According to optB88-vdW, PbZnSTe in P4/mmm has a volume of the conventional unit cell of 108.5 Å³ and a number of atoms in the cell of 4.
According to DFT-HSE06, Hg5Sn3Se8 in R-3m has a unit cell volume (hexagonal axes, 48 atoms) of 1178 Å³.